Calculated properties

Crystal; Space group; Case; Functional; Remark; Result; experimental value
Ga₅PAsSb₃; #160; +1.5% uniaxial strain along [11-20], other dimensions held; PET-OMat-S (machine-learned potential); -; lowest optical phonon at the zone centre (negative if imaginary) 34.19 cm⁻¹; -
AgIr₃Y₄; #123; -; DFT (r2SCAN); -; states at Fermi level with spin-orbit coupling 0.52 per eV per atom; -
Mo₂ULi₂O₁₀; #2; negative charge carriers (e⁻); HSE06 + spin-orbit coupling; The electrons are so heavy that they may hop rather than move in bands, which the calculation assumes; "Seebeck coefficient at 900 K (doping 1e+18 per cm³) -788 μV/K; Seebeck coefficient at 900 K (doping 1e+19 per cm³) -590 μV/K; Seebeck coefficient at 900 K (doping 1e+20 per cm³) -391 μV/K; Seebeck coefficient at 900 K (doping 1e+21 per cm³) -187 μV/K"; -
HfZnPN; R-3m; -; DFT (r2SCAN); -; "energy above hull 40 meV/atom; cohesive energy 5.08 eV/atom; density 8.07 g/cm³; formation energy with spin-orbit coupling -1.078 eV/atom"; -
CuBC4N4; P-43m; -4.5% uniaxial strain along [001]; DFT (r2SCAN); -; "lowest optical phonon at the zone centre (negative if imaginary) 78.30 cm⁻¹; mean electronic relative permittivity 3.134; long-wavelength refractive index (mean over directions) 1.770; birefringence (extraordinary less ordinary index) -0.048"; -
Bi₆ZnO₁₅P₂; #5; Pb dopant on a Bi site, site 4c at 0.07 1.01 0.92, in the growth that favours it most; r2SCAN with HSE06 band edges; further charges may be stable; formation energy with Fermi level in mid gap 0.22 eV; -
SnZrMg (100); #129; 10.2 Å film; DFT (LDA); -; density of states within about 0.2 eV of the Fermi level 0.695 states/eV per atom; -
CaMn(HAsO4)2·2H2O; P-1; -; r2SCAN+U+rVV10; -; "electrons per atom (filled shells, As 4p) 1.2; band centre from the valence band top (filled shells, As 4p) -5.99 eV; electrons per atom (filled shells, O 2p) 5.0; band centre from the valence band top (filled shells, O 2p) -4.05 eV"; -
V₂NbFrO₈; #164; -; r2SCAN+U; -; "vibrational free energy (50 K) 67 meV/atom; vibrational free energy (100 K) 63 meV/atom; vibrational free energy (200 K) 49 meV/atom; vibrational free energy (298 K) 27 meV/atom; vibrational free energy (600 K) -75 meV/atom; vibrational free energy (1000 K) -265 meV/atom"; -
film of Na(110) on YF₃(010); -; -; r2SCAN+rVV10; this method failed a lab check: a work of adhesion's change between two substrates; "work of separation 0.34 J/m²; work of adhesion (at most twice the metal's surface energy) 0.34 J/m²; contact angle 72 degrees"; -
Al₆Pd₃Co; #156; -; DFT (r2SCAN); -; "field gradient Vzz (Co) -1.31 ×10²¹ V/m²; field gradient's asymmetry (Co) 0.00; quadrupole coupling size (Co) 13.3 MHz; highest NQR line (Co) 2.86 MHz"; -
YCd₄O₁₀B₃ (010); #8; top layer O, then B, from the bulk band edges; DFT (r2SCAN); -; surface ionization energy 8.53 eV; -
Cr4GeS8; F-43m; at 300 K; DFT (r2SCAN); -; "lattice thermal conductivity 13 W/(m K); isotopically pure lattice thermal conductivity 13 W/(m K); lattice thermal conductivity in 100 nm grains 6.0 W/(m K); lattice thermal diffusivity 6.7 mm²/s; isochoric heat capacity 1.97 MJ/(m³ K); heat capacity weighted anharmonic linewidth percent of frequency 0.56"; -
Mn₂MgF₆ (0001); #148; 10.1 Å film; DFT (r2SCAN); -; net moment 1.11 μB per atom; -
ZnIn; #141; -; vdW-DF-cx; -; volume 20.2 Å³ per atom; -
MgFeRh; P4/nmm; -; DFT (r2SCAN); -; "field gradient Vzz (Mg) 0.67 ×10²¹ V/m²; field gradient's asymmetry (Mg) 0.00; quadrupole coupling size (Mg) 3.24 MHz; highest NQR line (Mg) 0.971 MHz; field gradient Vzz (Fe) 0.08 ×10²¹ V/m²; field gradient's asymmetry (Fe) 0.00"; -
hexagonal Pd₂Ge; -; -; OFR2; -; "lattice constant a 6.650 Å; lattice constant c 3.480 Å"; a = 6.712, c = 3.408 Å (Fe2P type)
PuSc₂Cl₆; #12; -; r2SCAN+rVV10; -; "electron mass (along b) 2.2 m_e; electron mass (at 26° from the normal to the ab plane) 8.1 m_e"; -
LuSi₂NbO₈; #82; neutral vacancy on the Lu sublattice, 60-atom cell; DFT (LDA); -; "net spin moment of the cell 3.003 μB; largest spin moment on one atom 0.270 μB"; -
RuCuAl2; P4/mmm; -; DFT (r2SCAN); -; "quadrupole coupling size (Cu) 19.2 MHz; highest NQR line (Cu) 9.62 MHz; field gradient Vzz (Al) -2.09 ×10²¹ V/m²; field gradient's asymmetry (Al) 0.84; quadrupole coupling size (Al) 7.40 MHz; highest NQR line (Al) 2.01 MHz"; -
Hg3Zn2Te5; C2; (100) surface, 5.0 Å film; r2SCAN+D3(BJ); -; surface electron affinity 3.31 eV; -
PtZnF₆; #163; at 600 K; DFT (r2SCAN); -; "cubic forces at classical thermal displacements percent of harmonic 24; four phonon percent of heat carrying phonons scattering 16; tunnelling percent of conductivity 19"; -
ferroelectric TaLiO₃; #161; Li-on-Ta antisite defect, in the growth that favours it most; r2SCAN with HSE06 band edges; -; "formation energy with Fermi level at valence band top (charge 0) 5.56 eV; formation energy with Fermi level at valence band top (charge -1) 7.78 eV; formation energy with Fermi level at valence band top (charge -2) 10.24 eV; formation energy with Fermi level at valence band top (charge -4) 13.32 eV"; -
AgRu₂La₃; #123; -; DFT (r2SCAN); -; "absorption of a small sphere in water (400 to 700 nm) 13 μm²/μm³; absorption of a small sphere in water (700 to 1350 nm) 4.8 μm²/μm³"; -